{"compound": "PbHo2S4", "space_group": "Pnma", "method": "r2SCAN meta-GGA", "n(Pb 6s) per atom summed over filled states": 2.0, "occupied Pb 6s band center relative to the valence band maximum [eV]": -6.67, "n(Pb 6p) per atom summed over filled states": 1.4, "n(Ho 5d) per atom summed over filled states": 1.8, "n(S 3p) per atom summed over filled states": 4.8, "occupied S 3p band center relative to the valence band maximum [eV]": -1.75}
{"compound": "KTaS4", "space_group": "C2/c", "method": "r²SCAN+rVV10 shifted to the HSE06 gap", "refractive index at 589 nm nearly parallel to a*": 2.78, "index of refraction for b-polarized light (589 nm)": 2.81, "principal refractive index at 589 nm (axis inclined 3° to c)": 3.55}
{"compound": "BaYAuTe3", "space_group": "Pnma", "method": "r²SCAN+rVV10", "shortest Au–Te distance [Å]": 2.71, "shortest Y–Te distance [Å]": 3.08, "shortest Ba–Te distance [Å]": 3.49}
{"compound": "U2O(PO4)2", "space_group": "Cmce", "method": "HSE06 hybrid DFT", "calculated minimum direct band gap [eV]": 3.58}
{"compound": "TlI3", "space_group": "R-3m", "method": "r²SCAN+rVV10 shifted to the HSE06 gap", "ordinary index n_o at 589 nm (E ⊥ c)": 2.41, "n_c(589 nm)": 4.45}
{"compound": "LaPdAuSn2", "space_group": "P4/nmm", "system": "+1.5% axial strain in the [110] direction", "method": "MVS", "mean density of states in a window of roughly ±0.2 eV centred on E_F [states/eV per atom]": 0.380}
{"compound": "HgBe4S5", "space_group": "I-4m2", "method": "DFT (PBEsol)", "lowest q = 0 optical phonon frequency ν_opt (minus sign if imaginary) [1/cm]": 34.26, "average ε_∞": 6.240, "n_avg (long-wavelength limit, mean over directions)": 2.498, "optical anisotropy Δn (n_e − n_o)": 0.054}
{"compound": "Pd2Si(0001) on a MgO2H2(0001) substrate", "method": "r²SCAN+rVV10", "shortest interfacial contact distance [Å]": 2.56, "dipole potential step across the interface [eV]": 1.30}
{"compound": "Cu2ZrSe3", "space_group": "C2/m", "method": "r²SCAN+D3(BJ)", "formation enthalpy [eV per atom]": -0.9}
{"compound": "NaWSi2", "space_group": "C2/m", "method": "r2SCAN meta-GGA", "density ρ [g/cm^3]": 5.86, "decomposition energy (negative if stable) [meV per atom]": 66, "cohesive energy E_c [eV per atom]": 4.76, "density of states at the Fermi level [per eV per atom]": 0.23}
{"compound": "Y3CuZn3", "space_group": "C2/m", "method": "r2SCAN meta-GGA", "absorption cross section per unit volume of a small sphere in water from 400 to 700 nm [μm²/μm³]": 26, "absorption cross section per unit volume of a small sphere in water from 700 to 1350 nm [μm²/μm³]": 5.7}
{"compound": "ZrTi3Nb3", "space_group": "P21/m", "method": "r2SCAN meta-GGA", "remark": "With all its spins parallel, the crystal lies 6.5 meV per spin above this order in r2SCAN, which is far less than in the model. So its spins don't follow the model, and none of these values can be relied on", "Néel temperature T_N [K]": 70, "T_MF [K]": 146, "Weiss constant θ [K]": -54, "bandwidth of spin-wave excitations [meV]": 125, "maximum magnon velocity v_max [km s⁻¹]": 39, "lowest spin-wave speed c_min [km s⁻¹]": 7.4}
{"compound": "Ge0.75Ag0.25S", "space_group": "Pnma", "system": "statistically disordered mixed crystal", "method": "r²SCAN+rVV10", "remark": "The cell didn't keep the structure that is given, since its atoms moved up to 1.5 Å from their sites and it was strained by 4%, so its values are those of a distorted form", "average volume per atom [A^3/atom]": 22}
{"compound": "W4MoCr5", "space_group": "P4/mmm", "method": "r2SCAN meta-GGA", "absorption cross section per unit volume of a small sphere in water from 400 to 700 nm [μm²/μm³]": 8.3, "absorption cross section per unit volume of a small sphere in water from 700 to 1350 nm [μm²/μm³]": 3.4}
{"compound": "Zn2SeS", "space_group": "P-4m2", "system": "Se vacancy", "method": "DD-RSH-CAM", "trap level E_t − E_v (0/+2) [eV]": 1.77, "trap depth E_c − E_t (0/+2) [eV]": 1.61, "acceptor ionization energy (−1/0) [eV]": 2.84, "trap depth E_c − E_t (−1/0) [eV]": 0.54, "trap level E_t − E_v (−2/−1) [eV]": 3.02, "trap depth E_c − E_t (−2/−1) [eV]": 0.36}
{"compound": "Zr2SeS3", "space_group": "C2/m", "system": "interstitial Se", "method": "r²SCAN+rVV10 with HSE06 band edges", "remark": "further charges may be stable", "trap level E_t − E_v (−2/0) [eV]": 1.14, "trap depth E_c − E_t (−2/0) [eV]": 0.20}